First-principles data

Compound  Space group  Case  Theory  Mean width of the phonons, as a share of their frequency, at 300 K by the Boltzmann equation in a learned potential [%]
Mg4Zr15O34  #2  temperature: 300  Boltzmann equation in PET-MAD, on a structure that the potential relaxed and DFT didn't  8.08